Computed values

Au2HPS4 (P1) | DFT-PBEsol | unit cell volume: 173.6 Å³ | number of atoms in the cell: 8
CoMnGaCrN4 (P3m1) | DFT-r2SCAN | cell volume: 79.36 Å³ | number of atoms in the cell: 8 | volume per atom: 9.920 Å³